MoRh (P-6m2) / DFT (r2SCAN) / lowest zone-center optical phonon frequency (negative if imaginary) 156.6 cm^-1 / directionally averaged linear coefficient of thermal expansion (CTE) at room temperature 7.159 10⁻⁶/K / CTE perpendicular to c at room temperature 5.976 10⁻⁶/K / c-axis coefficient of thermal expansion (CTE) at room temperature 9.525 10⁻⁶/K / Grüneisen parameter at room temperature 2.207 / C_p at room temperature 48.96 J/(mol K)
Sc₄Sb₂N (I4/mmm) / DFT (r2SCAN) / E_above_hull 55 meV atom⁻¹ / cohesive energy 5.00 eV/atom / density of states at the Fermi level 0.76 per eV per atom / γ_bare 12.53 mJ/(mol K²) / volumetric mass density 5.16 g/cm³ / ΔE_f with SOC -1.283 eV/atom
Zr2TaMo (P4mm) / DFT (r2SCAN) / E_above_hull 108 meV atom⁻¹ / cohesive energy 6.23 eV/atom / density of states at the Fermi level 1.20 per eV per atom / γ_bare 11.32 mJ/(mol K²) / volumetric mass density 9.65 g/cm³ / ΔE_f with SOC 0.007 eV/atom
Rb₃NpO₄(OH)₂·3H₂O (C2/c) / DFT (r2SCAN) / 50 K vibrational entropy 67 J/(mol K) / 100 K vibrational entropy 166 J/(mol K) / 200 K vibrational entropy 321 J/(mol K) / 298 K vibrational entropy 439 J/(mol K) / 600 K vibrational entropy 691 J/(mol K) / 1000 K vibrational entropy 907 J/(mol K)
SrAlTaO₅ (C2/c) / DFT (r2SCAN) / 50 K vibrational entropy 12.0 J/(mol K) / 100 K vibrational entropy 40.0 J/(mol K) / 200 K vibrational entropy 100.0 J/(mol K) / 298 K vibrational entropy 152.8 J/(mol K) / 600 K vibrational entropy 269.6 J/(mol K) / 1000 K vibrational entropy 365.6 J/(mol K)
Nb3Rh (Pm-3n) / DFT (PBEsol) / lowest zone-center optical phonon frequency (negative if imaginary) 108.4 cm^-1 / directionally averaged linear coefficient of thermal expansion (CTE) at room temperature 5.674 10⁻⁶/K / Grüneisen parameter at room temperature 1.550 / C_p at room temperature 97.60 J/(mol K) / 298.15 K entropy 133.24 J/(mol K)
C15 NbCr₂ / PET-OMAD-S (machine-learned potential) / lowest zone-center optical phonon frequency (negative if imaginary) 162.6 cm^-1 / directionally averaged linear coefficient of thermal expansion (CTE) at room temperature 8.112 10⁻⁶/K / Grüneisen parameter at room temperature 1.517 / C_p at room temperature 70.62 J/(mol K) / 298.15 K entropy 93.15 J/(mol K) [experiment: heat capacity 17.464 cal/(mol K) (298 K), standard entropy 83.7 J/(mol K) (cubic, 298 K)]
TiIr2Pd (P4/mmm) / DFT (r2SCAN) / E_above_hull 81 meV atom⁻¹ / cohesive energy 6.42 eV/atom / density of states at the Fermi level 0.49 per eV per atom / γ_bare 4.60 mJ/(mol K²) / volumetric mass density 15.57 g/cm³ / ΔE_f with SOC -0.660 eV/atom
BaCuP (P-6m2) / DFT (r2SCAN) / heat capacity at constant volume (50 K) 27.3 J/(mol K) / heat capacity at constant volume (100 K) 51.9 J/(mol K) / heat capacity at constant volume (200 K) 67.2 J/(mol K) / heat capacity at constant volume (298 K) 71.1 J/(mol K) / heat capacity at constant volume (600 K) 73.8 J/(mol K) / heat capacity at constant volume (1000 K) 74.4 J/(mol K)
CuTi₂Te₄ (Fd-3m) / r2SCAN+rVV10 / E_above_hull 41 meV atom⁻¹ / cohesive energy 4.10 eV/atom / density of states at the Fermi level 0.50 per eV per atom / γ_bare 8.19 mJ/(mol K²) / volumetric mass density 6.16 g/cm³ / ΔE_f with SOC -0.664 eV/atom
Pd₆Cu₂Zn (C2/m) / DFT (r2SCAN) / E_above_hull 25 meV atom⁻¹ / cohesive energy 3.96 eV/atom / density of states at the Fermi level 0.69 per eV per atom / γ_bare 14.76 mJ/(mol K²) / volumetric mass density 10.94 g/cm³
PdNi₃ (R-3m) / PBEsol+DMFT / Sommerfeld coefficient γ 96.68 mJ/(mol K²)
ScSi₄B₁₈C (C2/m) / DFT (r2SCAN) / 50 K vibrational entropy 5 J/(mol K) / 100 K vibrational entropy 26 J/(mol K) / 200 K vibrational entropy 103 J/(mol K) / 298 K vibrational entropy 199 J/(mol K) / 600 K vibrational entropy 480 J/(mol K) / 1000 K vibrational entropy 749 J/(mol K)
ScCr2Al4 (I4/mmm) / DFT (r2SCAN) / E_above_hull 65 meV atom⁻¹ / cohesive energy 3.92 eV/atom / density of states at the Fermi level 0.41 per eV per atom / γ_bare 6.86 mJ/(mol K²) / volumetric mass density 3.80 g/cm³
ZrTi₅Zn₄ (P4/mmm) / DFT (r2SCAN) / E_above_hull 61 meV atom⁻¹ / cohesive energy 3.66 eV/atom / density of states at the Fermi level 0.53 per eV per atom / γ_bare 12.4 mJ/(mol K²) / volumetric mass density 6.04 g/cm³
Ca₂VO₄ (I4/mmm) / PBEsol+DMFT / Sommerfeld coefficient γ 28.035 mJ/(mol K²)
ZnGa2TeSe3 (P1) / r2SCAN+rVV10 / 50 K vibrational entropy 35.7 J/(mol K) / 100 K vibrational entropy 97.3 J/(mol K) / 200 K vibrational entropy 193.9 J/(mol K) / 298 K vibrational entropy 258.3 J/(mol K) / 600 K vibrational entropy 376.6 J/(mol K) / 1000 K vibrational entropy 465.5 J/(mol K)
FeAuAl₂ (P4/mmm) / DFT (r2SCAN) / E_above_hull 76 meV atom⁻¹ / cohesive energy 4.11 eV/atom / density of states at the Fermi level 0.24 per eV per atom / γ_bare 2.24 mJ/(mol K²) / volumetric mass density 9.17 g/cm³ / ΔE_f with SOC -0.309 eV/atom
Sr₄Pd₃Ag (Pmm2) / DFT (r2SCAN) / E_above_hull 0.0 meV atom⁻¹ / cohesive energy 3.33 eV/atom / density of states at the Fermi level 0.35 per eV per atom / γ_bare 6.64 mJ/(mol K²) / volumetric mass density 5.73 g/cm³
delafossite AgAlO₂ (R-3m) / DFT (r2SCAN) / lowest zone-center optical phonon frequency (negative if imaginary) 96.73 cm^-1 / directionally averaged linear coefficient of thermal expansion (CTE) at room temperature 6.856 10⁻⁶/K / CTE perpendicular to c at room temperature 8.444 10⁻⁶/K / c-axis coefficient of thermal expansion (CTE) at room temperature 3.679 10⁻⁶/K / Grüneisen parameter at room temperature 1.297 / C_p at room temperature 73.36 J/(mol K)
NdPO4 (P6222) / DFT (r2SCAN) / 50 K vibrational entropy 8.4 J/(mol K) / 100 K vibrational entropy 30.0 J/(mol K) / 200 K vibrational entropy 73.8 J/(mol K) / 298 K vibrational entropy 109.8 J/(mol K) / 600 K vibrational entropy 191.4 J/(mol K) / 1000 K vibrational entropy 261.0 J/(mol K)
Cu2O3 (Cmmm) / DFT (r2SCAN) / 50 K vibrational entropy 5.0 J/(mol K) / 100 K vibrational entropy 20.5 J/(mol K) / 200 K vibrational entropy 58.0 J/(mol K) / 298 K vibrational entropy 92.0 J/(mol K) / 600 K vibrational entropy 167.0 J/(mol K) / 1000 K vibrational entropy 227.5 J/(mol K)
Ba₂MgGa₂P₄ (C2/m) / DFT (r2SCAN) / 50 K vibrational entropy 37.8 J/(mol K) / 100 K vibrational entropy 108.0 J/(mol K) / 200 K vibrational entropy 223.2 J/(mol K) / 298 K vibrational entropy 304.2 J/(mol K) / 600 K vibrational entropy 454.5 J/(mol K) / 1000 K vibrational entropy 567.9 J/(mol K)
anti-NiAs-type NbN / DFT (r2SCAN) / heat capacity at constant volume (50 K) 2.0 J/(mol K) / heat capacity at constant volume (100 K) 11.0 J/(mol K) / heat capacity at constant volume (200 K) 27.4 J/(mol K) / heat capacity at constant volume (298 K) 36.8 J/(mol K) / heat capacity at constant volume (600 K) 46.0 J/(mol K) / heat capacity at constant volume (1000 K) 48.4 J/(mol K) [experiment: NbN (phase not stated): heat capacity 38.99 J/(mol K) (298.15 K)]